Simulation summary

BaCa2As2 in No. 164 by DFT (LDA) => ΔE_f -1.22 eV/atom
CsAlO2 (caesium aluminate) in No. 227, absolute temperature 300 K by DFT (r2SCAN) => cubic-to-harmonic force ratio in percent at classical thermal displacements 16, wave-like tunneling share of κ_L in percent 18
Sc13Ag2 in No. 2 by DFT (r2SCAN) => Sc 3d orbital occupancy per atom 1.9, Sc 3d-band center vs. E_F (occupied states) -0.88 eV, Ag 4d orbital occupancy per atom 9.7, Ag 4d-band center vs. E_F (occupied states) -5.23 eV
SrLaAuTeSe2 in No. 63 by r2SCAN+rVV10 (remark: without LO-TO splitting) => highest optical phonon frequency at Γ 173 cm-1
rock salt magnesium monosulfide by strained cells' levels (r2SCAN, without spin-orbit coupling) => hole deformation potential 1.4 eV
astrakhanite-type Na2Cd(SO4)2·4H2O by DFT (r2SCAN) => per-axis rms displacement of Na atoms from equilibrium at 298 K 0.136 Å, per-axis rms displacement of Cd atoms from equilibrium at 298 K 0.116 Å, per-axis rms displacement of H atoms from equilibrium at 298 K 0.183 Å, per-axis rms displacement of S atoms from equilibrium at 298 K 0.106 Å, per-axis rms displacement of O atoms from equilibrium at 298 K 0.139 Å
SiBN:H glass (36 at.% Si, 21 at.% B, 16 at.% N and 27 at.% H, density 2.413 g/cm³) by r2SCAN+rVV10 (remark: a learned potential made the glass) => pressure in the simulation cell 6.9 GPa
beta-GaS in P63/mmc by r2SCAN+rVV10 => energy separation ΔE to the next valence band 1.05 eV
SrCuScS3 in No. 11 by DFT (r2SCAN) => Cu quadrupolar coupling constant C_Q (absolute value) 6.41 MHz, highest ν_NQR(Cu) 3.40 MHz, Sc-site V_zz -1.19 ×10²¹ V/m², EFG asymmetry parameter η at the Sc site 0.65, Sc quadrupolar coupling constant C_Q (absolute value) 6.35 MHz, highest ν_NQR(Sc) 1.30 MHz
Pb3TeO4I2 in No. 38 by DFT (r2SCAN) (remark: doubtful) => harmonic average of the effective mass of holes over crystal directions 0.839 m_e
K3Cr(PO4)2 in No. 12 by r2SCAN+U => mean-field transition temperature T_MF 11 K, Weiss constant θ -11 K, spin-wave bandwidth 1.9 meV, highest magnon speed 1.5 km/s
Fr2CuAgO4 in No. 38, +3% [100] uniaxial strain by hybrid DFT (HSE06) => wavenumber of the lowest-lying optical phonon at the Brillouin zone centre (negative if imaginary) 38.12 cm-1
In2TiCl5 in No. 8 by r2SCAN+U+rVV10 => m*_DOS (electrons) 3.8 m_e, 300 K effective density of conduction-band states N_C 1.8e+20 per cm³, splitting between the lowest CB and the next like-spin CB 0.20 eV, energy of the opposite-spin conduction band minimum above the CBM 0.58 eV, effective mass of holes 5.4 m_e, hole DOS mass m_dh 3.8 m_e
Mg6TiO8 in No. 225, absolute temperature 600 K by DFT (r2SCAN) => cubic-to-harmonic force ratio in percent at classical thermal displacements 19, Γ_4ph as a percentage of Γ_total for heat-carrying phonons 9, wave-like tunneling share of κ_L in percent 16
Y2Cu3AgGe4 in No. 115 by DFT (r2SCAN) => plasma energy 4.47 eV, rms band velocity at the Fermi level 6.05 ×10⁵ m/s, resistivity–mean free path product (ρλ) 16.0 ×10⁻¹⁶ Ω m², min. plasma freq. 4.07 eV, largest principal plasma frequency 4.66 eV, figure of merit ρλ along the optimal transport axis 15.0 ×10⁻¹⁶ Ω m²
ErPt in No. 62 by DFT (r2SCAN) => real relative permittivity (n² − k²) at 633 nm 0.75, imaginary permittivity ε″ at 633 nm 13
NaCaLuH6 in P-6, at 5 GPa by DFT (r2SCAN) => calculated minimum vertical band gap 4.114 eV
Na2PbSnCl6 in No. 146 by DFT (r2SCAN) => V/N 28.7 Å^3/atom
Au5LaS4 in No. 2 by optPBE-vdW (remark: doubtful: it includes the strain energy of another functional's geometry) => ΔE_f -0.61 eV/atom
Pd13Cu2 in No. 2 by DFT (r2SCAN) => d ln M/d ln V 0.91, bulk modulus B 180 GPa
Ba2Ag3InGe4 in No. 115 by DFT (r2SCAN) => Ba-site V_zz 3.92 ×10²¹ V/m², EFG asymmetry parameter η at the Ba site 0.80, Ba quadrupolar coupling constant C_Q (absolute value) 22.4 MHz, highest ν_NQR(Ba) 12.3 MHz, In-site V_zz -4.83 ×10²¹ V/m², EFG asymmetry parameter η at the In site 0.00
MoRu3Ge2 in P4/mmm by HSE12s => compression modulus 288 GPa
Ag3TcBr2F6 in No. 12 by DFT (r2SCAN) => net spin moment 0.17 μB/atom
Sr2VN3 in No. 15, hydrogen interstitial defect (H(i)), defect formation energy minimized over growth conditions by r2SCAN with HSE06 band edges => formation energy at the VBM for charge state +1 -0.61 eV, formation energy at the VBM for charge state -1 3.48 eV
ScZnPO in No. 166 by DFT (r2SCAN) (remark: doubtful) => direction-averaged optical dielectric constant 9.357, isotropically averaged refractive index n(λ → ∞) 3.059
Ag3GeO4 in No. 218 by hybrid DFT (HSE06) => calculated single-spin-channel band gap 1.51 eV
ordered NbVRuAl0.75Ga0.25 in No. 215 by PET-OMat-S (machine-learned potential) (remark: without LO-TO splitting) => highest optical phonon frequency at Γ 324 cm-1
Magnéli phase tetravanadium heptoxide, (120) surface, on: anion, u: V 3 by r2SCAN+U with 3 eV on V => ΔE_H* (anion site) -1.30 eV
pyrite-type zinc diselenide in No. 205, absolute temperature 300 K by DFT (r2SCAN) => cubic-to-harmonic force ratio in percent at classical thermal displacements 19, Γ_4ph as a percentage of Γ_total for heat-carrying phonons 12, wave-like tunneling share of κ_L in percent 21
Ba3In2O5Cl2 in No. 139 by DFT (r2SCAN) => O 2p orbital occupancy per atom 5.2, occupied O 2p band center relative to the valence band maximum -1.61 eV, Cl 3p orbital occupancy per atom 5.7, occupied Cl 3p band center relative to the valence band maximum -2.92 eV
C5H12N8O8 in No. 82 by r2SCAN+rVV10 => Bader partial charge averaged over C sites 0.28 e, Bader partial charge averaged over H sites 0.24 e, Bader partial charge averaged over O sites -0.53 e, Bader partial charge averaged over N sites -0.01 e
AgCuGaAlTe4 in No. 82, hydrogen interstitial defect (H(i)) by the study of a defect (r2SCAN, against HSE06's band edges) => defect formation energy for a midgap Fermi level, minimized over the allowed atomic chemical potentials 1.96 eV